Li4Sr4Ga3AlN8 (space group No. 2) was studied in an estimate of Ce³⁺'s light (r2SCAN+U ΔSCF and a learned potential's force constants), where its estimated Stokes shift for trivalent cerium equals 0.22 eV and its estimated spectral width of each of the two luminescence bands of trivalent cerium at 300 K equals 202 meV.